Calculations on ordered Mg₀.₂Zn₀.₈S in I-4m2 with MACE-MPA-0 (machine-learned potential) yield a unit cell volume of 415.6 Å³ and a number of atoms in the cell of 20.
With r²SCAN, we obtain for Cd1 S1 Se1 Zn1 in Pmm2 a unit cell volume of 95.72 Å³ and a number of formula units Z of 1.
With PBEsol, we obtain for bcc Au a conventional cell volume (2 atoms) of 34.71 Å³ and a volume per atom of 17.36 Å³.
With PET-OMAD-S (machine-learned potential), we obtain for Ba in I4/mmm a unit cell volume (2 atoms) of 117.2 Å³ and a volume per atom of 58.59 Å³.